Compound	Space group	Method	Magnetic moment [μB/atom]
HgRuCl6	C2/m	r2SCAN+rVV10	0.00